DFT results

Compound, Symmetry, Functional, Result
In5P2Bi3, I-4m2, r2SCAN+D3(BJ)-ATM, unit cell volume (20 atoms) 650.2 Å³; volume per atom 32.51 Å³
V2Mg4CuO10, C2/m, HSE06, unit cell volume 1472 Å³; number of atoms in the cell 136
AgAu2Cu2, C2/c, PET-OMat-S (machine-learned potential), volume of the unit cell (Z = 4) 311.3 Å³; volume per atom 15.57 Å³
Mg2Pb, Fm-3m, PBEsol, unit-cell volume (Z = 4) 317.0 Å³
alpha-cobalt, P6_3/mmc, PBEsol, unit cell volume (2 atoms) 20.63 Å³
SrCa11O12F12, P1, r2SCAN, unit-cell volume 477.7 Å³; number of atoms in the cell 36
alpha-tungsten, -, LDA, conventional cell volume (2 atoms) 30.87 Å³
ZrHf2O6, C222, r2SCAN, unit cell volume 444.0 Å³; number of formula units Z 2
Sn2InKS6, C2/m, r2SCAN+rVV10, cell volume V 550.4 Å³; number of atoms in the cell 20; volume per atom 27.52 Å³
Al3Ru2, I4/mmm, r2SCAN+rVV10+SOC, volume of the unit cell (Z = 2) 134.4 Å³
GaPd12Y4, Im-3m, r2SCAN, cell volume V 590.9 Å³; number of atoms in the cell 34; volume per atom 17.38 Å³
Bi3Mg4Na4Sb, Pmc2_1, r2SCAN, conventional cell volume (Z = 4) 1320 Å³
SnGa2PdCa, Fmm2, r2SCAN, cell volume V (Z = 4) 423.1 Å³
AuRu, Fddd, PET-OMat-S (machine-learned potential), conventional cell volume (Z = 8) 249.6 Å³
Fe5O7, Cm, r2SCAN+U, volume of the conventional unit cell 234.7 Å³; number of formula units Z 2
ordered Nb0.5Ta0.5Si2, F222, PBE, cell volume 355.9 Å³; number of atoms in the cell 24; volume per atom 14.83 Å³
CrC4, P4/mnc, r2SCAN, unit cell volume 96.35 Å³; number of atoms in the cell 10
Mo2CuAl5, P4/mmm, EAM (force field), unit cell volume 130.8 Å³; number of atoms in the cell 8
cesium carbonate, P2_1/c, r2SCAN, cell volume V (Z = 4) 508.1 Å³; volume per atom 21.17 Å³
PtRu5NbTa, Pmm2, MACE-MPA-0 (machine-learned potential), conventional cell volume (Z = 1) 121.2 Å³
zinc blende mercury selenide, -, BEEF-vdW, cell volume V (8 atoms) 254.9 Å³
Ge4AsP3Se4, P1, HSE06+D3(BJ), cell volume V (12 atoms) 266.7 Å³; volume per atom 22.22 Å³
MgAl2SiP4, I-4, r2SCAN, unit cell volume 330.7 Å³; number of formula units Z 2
Sr(N3)2, Fddd, r2SCAN+D4, volume of the conventional unit cell 836.6 Å³; number of formula units Z 8
Heusler AlTiCo2, Fm-3m, PBEsol, unit cell volume (Z = 4) 191.4 Å³
NiRu2Nb, P4/mmm, MACE-MPA-0 (machine-learned potential), volume of the unit cell (Z = 1) 56.22 Å³; volume per atom 14.06 Å³
GaAg11GdAs3Se16, Cm, r2SCAN+rVV10, unit cell volume (Z = 2) 1601 Å³
ZnNa4P2, R-3m, HSE06, "volume of the unit cell (hexagonal axes, Z = 3) 527.0 Å³; volume per atom 25.09 Å³"
ordered HgTe0.5S0.5, R-3m, MACE-MPA-0 (machine-learned potential), "cell volume V (hexagonal axes, 12 atoms) 309.3 Å³"
Tl3VO4, P63, r2SCAN, unit cell volume (16 atoms) 344.3 Å³; volume per atom 21.52 Å³
VSc2N3, P-3m1, LDA, unit cell volume 59.07 Å³; number of atoms in the cell 6
Ni6SbS2, I4mm, optB88-vdW, volume of the unit cell 244.1 Å³; number of formula units Z 2; volume per atom 13.56 Å³